Simulation summary

crystal & space group & theory & result \\
\hline
PdNi2Ta & Pmmn & PBEsol+DMFT & electronic heat capacity coefficient γ 6.180 mJ/(mol K²) \\
CaMg2Sn2 & I4/mmm & DFT (r2SCAN) & energy above hull 58 meV/atom; cohesive energy 2.82 eV/atom; states at Fermi level 0.29 per eV per atom; unenhanced Sommerfeld coefficient 3.45 mJ/(mol K²); density 4.02 g/cm³; formation energy with spin-orbit coupling -0.417 eV/atom \\
In2BaP2 & R-3m & PET-OMAD-S (machine-learned potential) & entropy at 298.15 K 185.10 J/(mol K) \\
Pd4Zr3 & R-3 & DFT (r2SCAN) & energy above hull 19 meV/atom; cohesive energy 5.50 eV/atom; states at Fermi level 0.55 per eV per atom; unenhanced Sommerfeld coefficient 9.03 mJ/(mol K²); density 9.19 g/cm³ \\
Ga3Tb & P6_3/mmc & DFT (r2SCAN) & energy above hull 0.0 meV/atom; states at Fermi level 0.25 per eV per atom; unenhanced Sommerfeld coefficient 2.32 mJ/(mol K²); density 7.98 g/cm³ \\
Co4Hf3P4 & Immm & DFT (r2SCAN) & energy above hull 71 meV/atom; cohesive energy 5.65 eV/atom; states at Fermi level 0.24 per eV per atom; unenhanced Sommerfeld coefficient 6.3 mJ/(mol K²); density 10.39 g/cm³; formation energy with spin-orbit coupling -0.961 eV/atom \\
PdNiLaSb2 & P4/nmm & DFT (r2SCAN) & energy above hull 0.0 meV/atom; cohesive energy 4.43 eV/atom; states at Fermi level 0.34 per eV per atom; unenhanced Sommerfeld coefficient 4.00 mJ/(mol K²); density 8.49 g/cm³; formation energy with spin-orbit coupling -0.876 eV/atom \\
SnGa3Mg3 & Cmmm & DFT (r2SCAN) & energy above hull 121 meV/atom; cohesive energy 2.48 eV/atom; states at Fermi level 0.30 per eV per atom; unenhanced Sommerfeld coefficient 5.04 mJ/(mol K²); density 4.64 g/cm³; formation energy with spin-orbit coupling -0.061 eV/atom \\
MnMgB4 & P6/mmm & DFT (r2SCAN) & energy above hull 46 meV/atom; cohesive energy 5.20 eV/atom; states at Fermi level 0.27 per eV per atom; unenhanced Sommerfeld coefficient 3.84 mJ/(mol K²); density 3.86 g/cm³ \\
RuO3 & P6_322 & r2SCAN, harmonic, at constant volume & harmonic heat capacity at 298 K by r2SCAN 71.6 J/(mol K) \\
AgPdSrBa & F-43m & DFT (r2SCAN) & energy above hull 82 meV/atom; cohesive energy 3.06 eV/atom; states at Fermi level 0.56 per eV per atom; unenhanced Sommerfeld coefficient 5.28 mJ/(mol K²); density 6.20 g/cm³ \\
Al3PdZr3Ge2 & P-62m & DFT (r2SCAN) & energy above hull 70 meV/atom; cohesive energy 5.14 eV/atom; states at Fermi level 0.56 per eV per atom; unenhanced Sommerfeld coefficient 11.88 mJ/(mol K²); density 6.40 g/cm³ \\